Calculated properties

Formula & Space group & Functional & Remark & Result & experimental value \\
\hline
Fr4TcO5 & I4 & r²SCAN & - & convex hull distance ΔE_hull 0.0 meV/atom; mass density 7.13 g/cm^3; formation energy E_f calculated with spin–orbit coupling (SOC) -1.605 eV atom⁻¹ & - \\
TlHg2MoF6 & Immm & r2SCAN+U & - & convex hull distance ΔE_hull 101 meV/atom; mass density 6.32 g/cm^3; formation energy E_f calculated with spin–orbit coupling (SOC) -1.941 eV atom⁻¹ & - \\
BaCuPdF6 & C2 & r2SCAN+U & - & convex hull distance ΔE_hull 53 meV/atom; mass density 4.73 g/cm^3 & - \\
K2Ac2Ti3O10 & I4/mmm & r²SCAN & - & convex hull distance ΔE_hull 0.0 meV/atom; E_coh 6.35 eV atom⁻¹; mass density 6.02 g/cm^3; formation energy E_f calculated with spin–orbit coupling (SOC) -3.330 eV atom⁻¹ & - \\
Na2AgBr2Cl & I4/mmm & r2SCAN+rVV10 & - & convex hull distance ΔE_hull 37 meV/atom; E_coh 3.04 eV atom⁻¹; mass density 4.07 g/cm^3 & - \\
CaLa2HfO6 & R3 & r²SCAN & - & convex hull distance ΔE_hull 27 meV/atom; E_coh 6.99 eV atom⁻¹; mass density 6.63 g/cm^3; formation energy E_f calculated with spin–orbit coupling (SOC) -3.657 eV atom⁻¹ & - \\
LaAl4Am3O12 & C2 & r²SCAN & - & convex hull distance ΔE_hull 15 meV/atom; E_coh 6.34 eV atom⁻¹; mass density 9.10 g/cm^3; formation energy E_f calculated with spin–orbit coupling (SOC) -3.391 eV atom⁻¹ & - \\
YAgS2 & Pnma & r²SCAN & - & convex hull distance ΔE_hull 0.0 meV/atom; E_coh 4.79 eV atom⁻¹; mass density 4.75 g/cm^3 & - \\
TlBaVF6 & P3m1 & r2SCAN+U & - & convex hull distance ΔE_hull 0.0 meV/atom; mass density 6.24 g/cm^3; formation energy E_f calculated with spin–orbit coupling (SOC) -3.279 eV atom⁻¹ & - \\
Mo5O12F3 & P1 & r2SCAN+U & - & convex hull distance ΔE_hull 4 meV/atom; mass density 4.23 g/cm^3 & MoO2.4F0.6 (alloy, cubic ReO3 structure, Pm-3m): density 4.22 g/cm³ (X-ray density from cell) \\
Ni2Mn3Sb(PO4)6 & P1 & r2SCAN+U & - & convex hull distance ΔE_hull 55 meV/atom; mass density 3.73 g/cm^3; formation energy E_f calculated with spin–orbit coupling (SOC) -2.153 eV atom⁻¹ & - \\
AcCoNbO6 & C2 & r2SCAN+U & - & convex hull distance ΔE_hull 99 meV/atom; mass density 6.47 g/cm^3; formation energy E_f calculated with spin–orbit coupling (SOC) -2.588 eV atom⁻¹ & - \\
Ge2SiF8 & C2/m & r2SCAN+rVV10 & - & convex hull distance ΔE_hull 30 meV/atom; E_coh 4.55 eV atom⁻¹; mass density 3.67 g/cm^3 & - \\
Ba2BiUS6 & C2/m & r2SCAN+rVV10 & - & convex hull distance ΔE_hull 0.0 meV/atom; E_coh 4.85 eV atom⁻¹; mass density 5.44 g/cm^3; formation energy E_f calculated with spin–orbit coupling (SOC) -1.677 eV atom⁻¹ & - \\
RbDySnCl6 & P312 & r2SCAN+rVV10 & 4f levels left out & convex hull distance ΔE_hull 56 meV/atom; mass density 3.22 g/cm^3; formation energy E_f calculated with spin–orbit coupling (SOC) -2.106 eV atom⁻¹ & - \\
C14H13BrClN3O3 & P-1 & r2SCAN+rVV10 & - & convex hull distance ΔE_hull 330 meV/atom; E_coh 4.86 eV atom⁻¹; mass density 1.80 g/cm^3 & - \\
K2Sc(CO3)(PO4) & P21/m & r²SCAN & - & convex hull distance ΔE_hull 35 meV/atom; E_coh 5.59 eV atom⁻¹; mass density 2.46 g/cm^3 & - \\
Zr4O5N2 & P1 & r²SCAN & - & convex hull distance ΔE_hull 16 meV/atom; E_coh 7.35 eV atom⁻¹; mass density 5.97 g/cm^3 & - \\
Li2NiMn3O8 & P4332 & r2SCAN+U & - & convex hull distance ΔE_hull 0.0 meV/atom; mass density 4.45 g/cm^3 & - \\
Ba3CeRu2O9 & P63/mmc & r²SCAN & - & convex hull distance ΔE_hull 0.0 meV/atom; E_coh 5.74 eV atom⁻¹; mass density 6.74 g/cm^3 & - \\
C12H8Cl2N4Ni & Fdd2 & r2SCAN+rVV10 & - & convex hull distance ΔE_hull 274 meV/atom; E_coh 5.15 eV atom⁻¹; mass density 1.83 g/cm^3 & - \\
Sr12Bi5P2 & C2/m & r2SCAN+rVV10 & - & convex hull distance ΔE_hull 117 meV/atom; E_coh 3.29 eV atom⁻¹; mass density 4.46 g/cm^3; formation energy E_f calculated with spin–orbit coupling (SOC) -1.003 eV atom⁻¹ & - \\
PbFeCl5 & C2/c & r2SCAN+U+rVV10 & - & convex hull distance ΔE_hull 111 meV/atom; mass density 3.28 g/cm^3; formation energy E_f calculated with spin–orbit coupling (SOC) -1.041 eV atom⁻¹ & - \\
Mg30AlTiO32 & P4/mmm & r2SCAN+U & - & convex hull distance ΔE_hull 47 meV/atom; mass density 3.66 g/cm^3 & - \\
Na3Er3ZrS8 & R-3m & r²SCAN & 4f levels left out & convex hull distance ΔE_hull 0.0 meV/atom; mass density 4.38 g/cm^3 & - \\
BaAg2OsCl8 & P-1 & r2SCAN+rVV10 & - & convex hull distance ΔE_hull 56 meV/atom; E_coh 3.52 eV atom⁻¹; mass density 4.67 g/cm^3; formation energy E_f calculated with spin–orbit coupling (SOC) -1.216 eV atom⁻¹ & - \\
KBiZn2Cl8 & R-3 & r2SCAN+rVV10 & - & convex hull distance ΔE_hull 44 meV/atom; E_coh 2.93 eV atom⁻¹; mass density 3.48 g/cm^3; formation energy E_f calculated with spin–orbit coupling (SOC) -1.447 eV atom⁻¹ & - \\
Bi2O2Te & I4/mmm & r²SCAN & - & convex hull distance ΔE_hull 0.0 meV/atom; E_coh 3.46 eV atom⁻¹; mass density 9.43 g/cm^3; formation energy E_f calculated with spin–orbit coupling (SOC) -0.781 eV atom⁻¹ & - \\
Mg2MnGaN4 & Pmn21 & r²SCAN & - & convex hull distance ΔE_hull 135 meV/atom; E_coh 4.23 eV atom⁻¹; mass density 4.08 g/cm^3 & - \\
CoPtTaO6 & P42nm & r2SCAN+U & - & convex hull distance ΔE_hull 46 meV/atom; mass density 9.37 g/cm^3; formation energy E_f calculated with spin–orbit coupling (SOC) -1.788 eV atom⁻¹ & - \\
MgSiP2 & Pna21 & r²SCAN & - & convex hull distance ΔE_hull 0.0 meV/atom; E_coh 3.81 eV atom⁻¹; mass density 2.26 g/cm^3 & MgSiP2 (chalcopyrite, I-42d): density 2.29 g/cm³ (from lattice constants) \\
foordite (SnNb2O6) & - & r²SCAN & - & convex hull distance ΔE_hull 0.0 meV/atom; E_coh 6.27 eV atom⁻¹; mass density 5.67 g/cm^3; formation energy E_f calculated with spin–orbit coupling (SOC) -2.584 eV atom⁻¹ & - \\